Simulation summary

According to DFT-r2SCAN, GdZnSn2 [P4/nmm] has an averaged Gd self-IFC of 101 N/m, an averaged Zn self-IFC of 59 N/m and an averaged Sn self-IFC of 84 N/m.

At the DFT-r2SCAN level, hafnium titanate [P2_12_12] shows an averaged Hf self-IFC of 373 N/m, an averaged Ti self-IFC of 297 N/m and an averaged O self-IFC of 213 N/m.

According to r2SCAN+U, CsMnCl3·2H2O [Pcca] has an averaged Cs self-IFC of 24 N/m, an averaged Mn self-IFC of 107 N/m, an averaged O self-IFC of 560 N/m, an averaged H self-IFC of 264 N/m and an averaged Cl self-IFC of 50 N/m.

At the DFT-r2SCAN level, Cu2MnGeTe2S2 [C2] shows an averaged Cu self-IFC of 63 N/m, an averaged Mn self-IFC of 90 N/m, an averaged Ge self-IFC of 177 N/m, an averaged Te self-IFC of 123 N/m and an averaged S self-IFC of 135 N/m.

According to r2SCAN+rVV10, Au2SbS2 [C2/m] has an averaged Au self-IFC of 124 N/m, an averaged Sb self-IFC of 121 N/m and an averaged S self-IFC of 166 N/m.

At the DFT-r2SCAN level, strontium hexafluoroarsenate [I-42d] shows an averaged Sr self-IFC of 117 N/m, an averaged As self-IFC of 849 N/m and an averaged F self-IFC of 188 N/m.

At the DFT-r2SCAN level, TiRu3O8 [Immm] shows an averaged Ti self-IFC of 183 N/m, an averaged Ru self-IFC of 460 N/m and an averaged O self-IFC of 227 N/m.

At the DFT-r2SCAN level, hexagonal lithium iodate shows an averaged Li self-IFC of 49 N/m, an averaged I self-IFC of 643 N/m and an averaged O self-IFC of 221 N/m.